When Ag7FeF12 [R-3] is calculated with r²SCAN+U, the average volume of silver atoms by Bader partitioning is 17.4 Å³, the average volume of iron atoms by Bader partitioning is 7.3 Å³ and the average volume of fluorine atoms by Bader partitioning is 13.4 Å³.
When monoclinic NiPt6Cu [C2/m] is calculated with r2SCAN meta-GGA, the average volume of nickel atoms by Bader partitioning is 9.9 Å³, the average volume of platinum atoms by Bader partitioning is 15.9 Å³ and the average volume of copper atoms by Bader partitioning is 10.0 Å³.
When AuGaGe [P63mc] is calculated with r2SCAN meta-GGA, the average volume of gold atoms by Bader partitioning is 25.7 Å³, the average volume of gallium atoms by Bader partitioning is 16.6 Å³ and the average volume of germanium atoms by Bader partitioning is 20.4 Å³.
When monoclinic ScP3O9 [Cc] is calculated with r2SCAN meta-GGA, the average volume of scandium atoms by Bader partitioning is 8.3 Å³, the average volume of phosphorus atoms by Bader partitioning is 2.8 Å³ and the average volume of oxygen atoms by Bader partitioning is 16.8 Å³.
When cubic SrIn7 [Fm-3m] is calculated with r2SCAN meta-GGA, the average volume of strontium atoms by Bader partitioning is 19.2 Å³ and the average volume of indium atoms by Bader partitioning is 28.6 Å³.
When monoclinic NaLaMgWO6 [C2/m] is calculated with r2SCAN meta-GGA, the average volume of sodium atoms by Bader partitioning is 8.7 Å³, the average volume of lanthanum atoms by Bader partitioning is 17.2 Å³, the average volume of magnesium atoms by Bader partitioning is 4.5 Å³, the average volume of tungsten atoms by Bader partitioning is 8.6 Å³ and the average volume of oxygen atoms by Bader partitioning is 13.5 Å³.
When V4WIr5 [P4/mmm] is calculated with r2SCAN meta-GGA, the average volume of vanadium atoms by Bader partitioning is 9.1 Å³, the average volume of tungsten atoms by Bader partitioning is 13.0 Å³ and the average volume of iridium atoms by Bader partitioning is 18.0 Å³.
When TaNbAu4 [Cmmm] is calculated with r2SCAN meta-GGA, the average volume of tantalum atoms by Bader partitioning is 14.3 Å³, the average volume of niobium atoms by Bader partitioning is 13.9 Å³ and the average volume of gold atoms by Bader partitioning is 19.1 Å³.
When monoclinic SrMgP3O2N5 [P21/c] is calculated with r2SCAN meta-GGA, the average volume of strontium atoms by Bader partitioning is 17.7 Å³, the average volume of magnesium atoms by Bader partitioning is 4.9 Å³, the average volume of phosphorus atoms by Bader partitioning is 3.2 Å³, the average volume of oxygen atoms by Bader partitioning is 15.1 Å³ and the average volume of nitrogen atoms by Bader partitioning is 15.7 Å³.
When monoclinic HgN2Br2 [C2/m] is calculated with r²SCAN+rVV10, the average volume of mercury atoms by Bader partitioning is 23.5 Å³, the average volume of nitrogen atoms by Bader partitioning is 19.1 Å³ and the average volume of bromine atoms by Bader partitioning is 36.8 Å³.
We ran r2SCAN meta-GGA on trigonal PbPtPuO6 [P-31c] and found that its average volume of lead atoms by Bader partitioning is 22.0 Å³, its average volume of platinum atoms by Bader partitioning is 12.6 Å³, its average volume of plutonium atoms by Bader partitioning is 14.0 Å³ and its average volume of oxygen atoms by Bader partitioning is 14.3 Å³.
We ran r2SCAN meta-GGA on tetragonal LiLa2Rh4P3 [P-4m2] and found that its average volume of lithium atoms by Bader partitioning is 3.0 Å³, its average volume of lanthanum atoms by Bader partitioning is 19.7 Å³, its average volume of rhodium atoms by Bader partitioning is 18.7 Å³ and its average volume of phosphorus atoms by Bader partitioning is 16.7 Å³.
When MgRh5Ga4 [P4/mmm] is calculated with r2SCAN meta-GGA, the average volume of magnesium atoms by Bader partitioning is 5.1 Å³, the average volume of rhodium atoms by Bader partitioning is 17.8 Å³ and the average volume of gallium atoms by Bader partitioning is 10.8 Å³.
We ran r2SCAN meta-GGA on tetragonal PtAu8 [I4/mmm] and found that its average volume of platinum atoms by Bader partitioning is 17.4 Å³ and its average volume of gold atoms by Bader partitioning is 17.2 Å³.
When rhombohedral ThSc2 [R-3m] is calculated with r2SCAN meta-GGA, the average volume of thorium atoms by Bader partitioning is 42.3 Å³ and the average volume of scandium atoms by Bader partitioning is 19.5 Å³.
We ran r2SCAN meta-GGA on Sc6RuRh5 [Cmmm] and found that its average volume of scandium atoms by Bader partitioning is 10.0 Å³, its average volume of ruthenium atoms by Bader partitioning is 22.9 Å³ and its average volume of rhodium atoms by Bader partitioning is 22.9 Å³.